formula  symmetry  method  result  observed
monoclinic Be$_{3}$F$_{10}$K$_{2}$Li$_{2}$  No. 13  r2SCAN+rVV10  volumetric mass density 2.42 g/cm³; E$_{hull}$ (compound itself excluded from the hull) 30 meV/atom; cohesion energy 4.87 eV/atom  -
tetragonal B$_{2}$MoW  No. 109  r²SCAN  volumetric mass density 12.14 g/cm³; E$_{hull}$ (compound itself excluded from the hull) -2 meV/atom; cohesion energy 6.95 eV/atom; N(E$_{F}$) 0.30 per eV per atom  -
tetragonal P$_{4}$Ru  No. 92  r2SCAN+rVV10  volumetric mass density 4.85 g/cm³; E$_{hull}$ (compound itself excluded from the hull) 18 meV/atom; cohesion energy 4.70 eV/atom  P4Ru (r (CdP4 type), P21/c): density 4.86 g/cm³ (298 K, X-ray density)
CsK2Ag3As2  R-3m  r2SCAN+rVV10  volumetric mass density 5.05 g/cm³; E$_{hull}$ (compound itself excluded from the hull) -22 meV/atom; cohesion energy 2.73 eV/atom  -
monoclinic H$_{2}$MgO$_{4}$Si  No. 6  r2SCAN+D3  volumetric mass density 3.23 g/cm³; E$_{hull}$ (compound itself excluded from the hull) 190 meV/atom  H2MgO4Si (phase H, Pnnm): density 3.466 g/cm³
CoSbS  P213  r²SCAN  volumetric mass density 7.12 g/cm³; E$_{hull}$ (compound itself excluded from the hull) 21 meV/atom; cohesion energy 3.76 eV/atom  density 7.08 g/cm³ (ullmannite type, 298 K, high-pressure modification, X-ray density)
trigonal Bi$_{2}$Eu$_{2}$S$_{5}$  No. 164  r2SCAN+D3  volumetric mass density 6.31 g/cm³; N(E$_{F}$) 0.18 per eV per atom  -
Sc2TcAl  P4/mmm  r²SCAN  volumetric mass density 4.95 g/cm³; cohesion energy 4.83 eV/atom; N(E$_{F}$) 0.746 per eV per atom  -
tetragonal Heusler FeRh$_{2}$Sn  -  r²SCAN  volumetric mass density 10.57 g/cm³; cohesion energy 5.09 eV/atom; N(E$_{F}$) 0.26 per eV per atom  -
ScZnPO  R-3m  r2SCAN+rVV10  volumetric mass density 4.50 g/cm³; E$_{hull}$ (compound itself excluded from the hull) 85 meV/atom; cohesion energy 5.01 eV/atom  -